Computed values

## Nb2NiRuSn2 (I-42d, tetragonal), holes
HSE06 with spin–orbit coupling results
(S²σ/τ)_max at room temperature: 20 ×10¹⁰ W/(m K² s)
(S²σ/τ)_max at T = 600 K: 51 ×10¹⁰ W/(m K² s)
(S²σ/τ)_max at T = 900 K: 70 ×10¹⁰ W/(m K² s)

## LaPd4Cu (Cmmm, orthorhombic)
r²SCAN results
shear elastic modulus: 44.8 GPa
Young's modulus: 121 GPa
Poisson's ratio σ: 0.35
crystallographic density Dx: 9.78 g cm⁻³
bulk modulus (K): 134 GPa
elastic anisotropy index Aᵁ: 0.30

## Y2CoRuGa (Imm2, orthorhombic)
r²SCAN results
Vzz(Ru): 8.28 ×10²¹ V/m²
Ru-site field-gradient asymmetry parameter: 0.67
absolute value of eQV_zz/h at the ruthenium nucleus: 92.1 MHz
highest Ru NQR frequency: 25.7 MHz
Vzz(Ga): 9.20 ×10²¹ V/m²
Ga-site field-gradient asymmetry parameter: 0.59

## MnIr3 (Pm-3m, cubic)
r²SCAN results
remark: metallic, and in good metals electrons carry most of the heat
electronic thermal conductivity at room temperature from the Wiedemann–Franz law (PBEsol): 39 W/m·K
bulk/shear modulus ratio: 1.76
longitudinal wave velocity: 5.17 km/s
shear wave velocity: 2.94 km/s
average sound speed v_avg: 3.27 km/s
θD: 405 K
amorphous limit of the lattice thermal conductivity: 1.1 W/m·K